Ba2TiS4 (Pnma), S vacancy, site 8d at 0.17 0.51 0.65
functional: DFT-HSE06
remark: further charges may be stable; From another starting structure this defect rearranged the whole cell, so a lower form exists, its energies are upper limits, and its levels may be wrong
transition level above valence band (+2/+1): 0.60 eV
transition level below conduction band (+2/+1): 2.36 eV
transition level above valence band (+1/0): 2.69 eV

HfZrO4 (Pc, no. 7), vacancy–F defect pair (v_{Hf}–F_{O}), an ordered alloy
functional: PBE0
remark: the host may rearrange around F_O–v_Hf(0); F_O–v_Hf can rearrange into a lower defect
transition level above valence band (0/-3): 2.09 eV

Zn2GaO2N (Cmc21, no. 36), N on the O site
functional: DFT-HSE06
transition level above valence band (+1/0): 0.15 eV
transition level below conduction band (+1/0): 2.48 eV
transition level above valence band (0/-1): 1.04 eV
transition level below conduction band (0/-1): 1.60 eV

Bi6HfO8(PO4)2 (C2, no. 5), native Hf interstitial
functional: r2SCAN with HSE06 band edges
remark: further charges may be stable
transition level above valence band (+5/+4): 0.70 eV
transition level below conduction band (+5/+4): 3.42 eV
transition level above valence band (+4/+2): 2.03 eV
transition level below conduction band (+4/+2): 2.08 eV
transition level above valence band (+2/+1): 3.65 eV
transition level below conduction band (+2/+1): 0.46 eV

amorphous Si4O5N2, interstitial Ag, mean over sites
functional: DFT-HSE06
remark: this method failed its lab check in oxides; a learned potential made the glass; HSE06 spreads holes too much in silica
transition level above valence band (+1/0): 3.49 eV
transition level below conduction band (+1/0): 1.97 eV
transition level above valence band (0/-1): 3.71 eV
transition level below conduction band (0/-1): 1.74 eV
transition level above valence band (+1/-1): 3.60 eV
transition level below conduction band (+1/-1): 1.86 eV

Ba2CaC6O6N6 (R-3, no. 148), Si dopant on a N site
functional: DD-RSH-CAM
remark: further charges may be stable
transition level above valence band (0/-1): 4.54 eV
transition level below conduction band (0/-1): 3.28 eV

GeSb2Te4 (R3m, no. 160), missing Ge atom
functional: DFT-HSE06
remark: further charges may be stable
transition level above valence band (0/-1): 0.00 eV
transition level below conduction band (0/-1): 0.40 eV
transition level above valence band (-1/-2): 0.00 eV
transition level below conduction band (-1/-2): 0.40 eV

zincblende GaP (F-43m, no. 216), phosphorus–gallium divacancy (v_{P}–v_{Ga})
functional: DFT-HSE06
transition level above valence band (+2/+1): 0.06 eV
transition level below conduction band (+2/+1): 2.18 eV
transition level above valence band (+1/0): 0.35 eV
transition level below conduction band (+1/0): 1.89 eV
transition level above valence band (0/-2): 1.00 eV
transition level below conduction band (0/-2): 1.24 eV

CuBSeS (Cc, no. 9), interstitial H atom
functional: DFT-HSE06
transition level above valence band (+1/-1): 0.68 eV
transition level below conduction band (+1/-1): 1.69 eV

2H-AlN, Zr–Be defect pair (Zr_{Al}–Be_{Al})
functional: PBE0
transition level above valence band (+1/0): 0.83 eV
transition level above valence band (0/-1): 5.40 eV

alpha-Al2O3 (R-3c, no. 167), Ge–Cl defect pair (Ge_{Al}–Cl_{O})
functional: DFT-HSE06
transition level above valence band (+2/0): 4.71 eV
transition level below conduction band (+2/0): 3.40 eV
transition level above valence band (0/-1): 7.00 eV
transition level below conduction band (0/-1): 1.11 eV
transition level above valence band (-1/-2): 7.55 eV
transition level below conduction band (-1/-2): 0.55 eV

BeCN2 (I-4m2, no. 119), Sc dopant on a Be site
functional: DFT-HSE06
transition level above valence band (+1/0): 3.14 eV
transition level below conduction band (+1/0): 1.87 eV
transition level above valence band (0/-1): 3.55 eV
transition level below conduction band (0/-1): 1.46 eV

Be2Si2AsP3 (C2, no. 5), interstitial H atom
functional: r2SCAN with HSE06 band edges
transition level above valence band (+1/-1): 1.16 eV
transition level below conduction band (+1/-1): 0.52 eV

wurtzite InN (P63mc), Sn on In's site
functional: r2SCAN with HSE06 band edges
remark: further charges may be stable; Its formation energy is below zero at every Fermi level, so either the crystal takes up this defect in bulk, or a competing phase that would limit it isn't listed
transition level above valence band (+1/0): 0.67 eV
transition level below conduction band (+1/0): 0.00 eV

2H-MoSe2, Fe dopant on a Mo site
functional: r2SCAN+rVV10 with HSE06 band edges
transition level above valence band (+1/0): 0.29 eV
transition level below conduction band (+1/0): 1.10 eV
transition level above valence band (0/-1): 0.75 eV
transition level below conduction band (0/-1): 0.65 eV
transition level above valence band (-1/-2): 1.17 eV
transition level below conduction band (-1/-2): 0.22 eV

Ca2MgO3 (P-3m1, no. 164), missing Mg atom
functional: DFT-HSE06
remark: further charges may be stable
transition level above valence band (+2/-1): 0.66 eV
transition level below conduction band (+2/-1): 5.07 eV
transition level above valence band (-1/-2): 1.01 eV
transition level below conduction band (-1/-2): 4.72 eV